First-principles data

| Crystal | Theory | Remark | Result |
|---|---|---|---|
| In₀.₃₁₂₅Ga₀.₆₈₇₅As₀.₄₃₇₅P₀.₅₆₂₅/InₓAl₁₋ₓP (x = 0.5) heterojunction, coherently strained to (001)-oriented GaAs | HSE06 + SOC | - | electron barrier from the first layer into the second 0.124 eV; hole barrier from the first layer into the second 0.534 eV; theoretical first layer's gap 1.54 eV; theoretical second layer's gap 2.20 eV |
| AlAs₁₋ₓSbₓ (x = 0.875)/AlSb heterojunction, coherently strained to (001)-oriented AlSb | HSE06 + SOC | - | electron barrier from the first layer into the second 0.132 eV; hole barrier from the first layer into the second -0.008 eV; theoretical first layer's gap 1.419 eV; theoretical second layer's gap 1.543 eV |
| MgS/AlₓGa₁₋ₓAs (x = 0.1875) heterojunction, coherently strained to (110)-oriented GaAs | HSE06 + SOC | this method failed a lab check: barrier for electrons | electron barrier from the first layer into the second -0.337 eV |
| KTaₓNb₁₋ₓO₃ (x = 0.25)/LaScO₃ heterojunction, coherently strained to (001)-oriented NdScO₃ | a dielectric-dependent hybrid + SOC | this method failed a lab check: barrier for electrons | electron barrier from the first layer into the second 3.070 eV |
| In0.625Ga0.375As/In0.75Ga0.25P on InP(001) | HSE06 + SOC | - | electron barrier from the first layer into the second 0.419 eV; hole barrier from the first layer into the second 0.383 eV; theoretical first layer's gap 0.536 eV; theoretical second layer's gap 1.34 eV |
| Hg0.1875Zn0.5Mg0.3125S0.25Te0.75/ZnTe on ZnTe(001) | HSE06 + SOC | - | electron barrier from the first layer into the second 0.680 eV; hole barrier from the first layer into the second -0.253 eV; theoretical first layer's gap 1.561 eV; theoretical second layer's gap 1.989 eV |
| Si₁₋ₓGeₓ (x = 0.03125)/Si₁₋ₓGeₓ (x = 0.25) heterojunction, coherently strained to (001)-oriented Si₀.₂₅Ge₀.₇₅ | HSE06 + SOC | - | electron barrier from the first layer into the second 0.177 eV; hole barrier from the first layer into the second -0.102 eV; theoretical first layer's gap 0.629 eV; theoretical second layer's gap 0.704 eV |
| Ge₁₋ₓSnₓ (x = 0.125)/InₓAl₁₋ₓAs (x = 0.125) heterojunction, coherently strained to (110)-oriented Ge | HSE06 + SOC | this method failed a lab check: barrier for electrons | electron barrier from the first layer into the second 0.228 eV |
| MgS₁₋ₓTeₓ (x = 0.5625)/MgTe heterojunction, coherently strained to (001)-oriented MgS₀.₂₅Te₀.₇₅ | HSE06 + SOC | - | electron barrier from the first layer into the second 0.382 eV; hole barrier from the first layer into the second -0.191 eV; theoretical first layer's gap 2.83 eV; theoretical second layer's gap 3.02 eV |
| β-Al₁.₅In₀.₂₅Ga₀.₂₅O₃/β-Al₀.₇₅In₀.₅Ga₀.₇₅O₃ heterojunction, coherently strained to (001)-oriented β-Al₁.₅In₀.₅O₃ | a dielectric-dependent hybrid + SOC | - | electron barrier from the first layer into the second -0.811 eV; theoretical first layer's gap 6.207 eV; theoretical second layer's gap 4.994 eV |
| Zn₀.₁₈₇₅Mg₀.₈₁₂₅S₀.₈₇₅Se₀.₁₂₅/ZnS₁₋ₓTeₓ (x = 0.375) heterojunction, coherently strained to (001)-oriented GaAs | HSE06 + SOC | - | electron barrier from the first layer into the second -0.228 eV; hole barrier from the first layer into the second -1.700 eV; theoretical first layer's gap 3.958 eV; theoretical second layer's gap 2.030 eV |
| InAs0.75Sb0.25/GaAs0.125Sb0.875 on InAs(001) | HSE06 + SOC | - | electron barrier from the first layer into the second 0.677 eV; hole barrier from the first layer into the second -0.253 eV; theoretical first layer's gap 0.063 eV; theoretical second layer's gap 0.487 eV |